Q: What does r2SCAN give for tetragonal Ti₅Ga₂Ge (space group I4/mcm)?
A: The magnon bandwidth is 457 meV.